r2SCAN meta-GGA gives ZnPbP2 [I-42d] (+2% biaxial strain in the (001) plane) a strain along the (001) plane normal of -1.948 %.
HSE06 hybrid DFT predicts that tetragonal magnesium boron nitride (Mg3BN3) [P4/mmm] ((001)-plane biaxial strain: -1%) has a strain along the (001) plane normal of 0.360 %.
r2SCAN meta-GGA gives tetragonal ordered Mg0.2Cd0.4Zn0.4O [I-4m2] ((001)-plane biaxial strain: +0.8%) a strain along the (001) plane normal of -1.289 %.
r2SCAN+D3(BJ) predicts that tetragonal Zr3Te2 [I4/mmm] ((001)-plane biaxial strain: -3%) has a strain along the (001) plane normal of 2.135 %.
r2SCAN meta-GGA predicts that tetragonal CaLaSe2 [P4/mmm] ((001)-plane biaxial strain: +1.5%) has a strain along the (001) plane normal of -0.389 %.
DFT (PBEsol) predicts that VCo6Ge [P4/mmm] (-1% biaxial strain in the (001) plane) has a strain along the (001) plane normal of 1.401 %.